DFT results

Q: What does r2SCAN+U give for Fe2TiO5 (ferric titanate) (space group #36)?
A: The magnetic moment per formula unit is 0.00 μB.

Q: What does r2SCAN+rVV10 give for CaCs2I6Pu (space group #225)?
A: The magnetic moment per formula unit is 6.0 μB.

Task: estimate the r2SCAN+rVV10 result for AgMg3Se4 (space group #221).
Answer: magnetic moment per formula unit 0.00 μB

Q: What does DFT (PBEsol) give for Al5CoMo (space group #123) (remark: another spin order may be lower)?
A: The magnetic moment per formula unit is 0.68 μB.

Q: What does r2SCAN meta-GGA give for AsCuFeO5 (space group #58)?
A: The magnetic moment per formula unit is 0.00 μB.

Q: What does HSE06 hybrid DFT give for Mg2GeAs2 (space group Cm)?
A: The magnetic moment per formula unit is 0.00 μB.

Q: What does r2SCAN+rVV10 give for La2LiO6P (space group #5)?
A: The magnetic moment per formula unit is 0.00 μB.

Q: What does r2SCAN meta-GGA give for GeLi2NpSe4 (space group #10)?
A: The magnetic moment per formula unit is 0.00 μB.

Q: What does r2SCAN meta-GGA give for AlScZr (space group #194)?
A: The magnetic moment per formula unit is 1.64 μB.

Q: What does r2SCAN meta-GGA give for O32OsSc8V7 (space group #82)?
A: The magnetic moment per formula unit is 3.00 μB.

Task: estimate the DFT (PBE) result for Co2RuSi (space group #225) (remark: another spin order may be lower).
Answer: magnetic moment per formula unit 3.75 μB

Task: estimate the HSE06+D3 result for PdSeO3 (palladium selenite) (space group #11).
Answer: magnetic moment per formula unit 0.00 μB

Task: estimate the r2SCAN meta-GGA result for La2S5Sn (space group #55).
Answer: magnetic moment per formula unit 0.00 μB

Q: What does optB88-vdW+U give for Cu4LaMg2Sm (space group #187) (remark: another spin order may be lower)?
A: The magnetic moment per formula unit is 6.04 μB.

Q: What does r2SCAN+rVV10 give for Se4TaTi (space group #8) (remark: the magnetic order is undecided)?
A: The magnetic moment per formula unit is 1.00 μB.

Q: What does r2SCAN+rVV10 give for BaHSn2 (space group #156)?
A: The magnetic moment per formula unit is 0.00 μB.

Task: estimate the r2SCAN meta-GGA result for PdSiY (space group #59).
Answer: magnetic moment per formula unit 0.00 μB

Q: What does r2SCAN+rVV10 give for Gd5Sb3 (space group #193)?
A: The magnetic moment per formula unit is 38.53 μB.

Q: What does r2SCAN+rVV10 give for WSb2F (space group C2/m)?
A: The magnetic moment per formula unit is 0.00 μB.

Q: What does r2SCAN meta-GGA give for Ag32F39ILi8 (space group #75)?
A: The magnetic moment per formula unit is 0.00 μB.

Q: What does r2SCAN meta-GGA give for Ag6InSr2 (space group #63)?
A: The magnetic moment per formula unit is 0.00 μB.

Q: What does r2SCAN+rVV10 give for MoTe8W3 (space group #194)?
A: The magnetic moment per formula unit is 0.00 μB.

Q: What does r2SCAN+rVV10 give for C4F4Ge (space group #18)?
A: The magnetic moment per formula unit is 0.00 μB.

Q: What does r2SCAN meta-GGA give for La2SF4 (space group R-3m)?
A: The magnetic moment per formula unit is 0.00 μB.

Task: estimate the RPBE result for CHfNV (space group #123) (remark: doubtful).
Answer: magnetic moment per formula unit 0.30 μB

Q: What does r2SCAN meta-GGA give for BBe2N4P (space group #14)?
A: The magnetic moment per formula unit is 0.00 μB.

Q: What does r2SCAN meta-GGA give for Au2N2Zr3 (space group #166)?
A: The magnetic moment per formula unit is 0.00 μB.

Q: What does r2SCAN meta-GGA give for N6Sr3Ti2Zr (space group #59)?
A: The magnetic moment per formula unit is 0.00 μB.

Q: What does r2SCAN meta-GGA give for LiN4RuSr2 (space group #11)?
A: The magnetic moment per formula unit is 0.00 μB.

Task: estimate the r2SCAN meta-GGA result for O4SnTi (space group #30).
Answer: magnetic moment per formula unit 0.00 μB

Q: What does optB86b-vdW give for AsSiTa (space group #129)?
A: The magnetic moment per formula unit is 0.00 μB.

Task: estimate the DFT (PBEsol) result for L12 MnPt3 (space group Pm-3m).
Answer: magnetic moment per formula unit 4.17 μB